Calculated properties

1. orthorhombic Mn₃SiC (Cmcm): r2SCAN cell volume V 218.4 Å³, number of atoms in the cell 20, volume per atom 10.92 Å³
2. monoclinic intermetallic TiNb₅ (C2/m): PET-MAD-S 1.6 (machine-learned potential) cell volume V (Z = 2) 216.3 Å³
3. orthorhombic potassium rhodium oxide (K₂RhO₂) (Immm): r2SCAN cell volume V (10 atoms) 163.3 Å³
4. Pa3O4N2Br (R-3m): PBE cell volume V (hexagonal axes) 460.8 Å³, number of formula units Z 3
5. tetragonal intermetallic Nb₇Cu (I4/mmm): r2SCAN cell volume V 277.5 Å³, number of atoms in the cell 16
6. MgTaRh2 (Fm-3m): rSCAN cell volume V (16 atoms) 243.9 Å³
7. cubic lanthanum iron fluoride (LaFeF₆) (Fm3̄m): PBEsol cell volume V 614.6 Å³, number of formula units Z 4
8. monoclinic intermetallic TaRh (P2₁/m): r2SCAN cell volume V (Z = 2) 63.22 Å³
9. rhombohedral mercury zinc telluride (HgZnTe₂) (R3m): Stillinger-Weber (force field) cell volume V (hexagonal axes) 370.5 Å³, number of formula units Z 3, volume per atom 30.88 Å³
10. NaBaSrO6I (F-43m): r2SCANh+SOC cell volume V (40 atoms) 553.5 Å³
11. Sc4GeSe3 (P2/c): r2SCAN cell volume V (Z = 2) 331.4 Å³
12. Mn2OsSi (F-43m): OFR2 cell volume V 190.0 Å³, number of formula units Z 4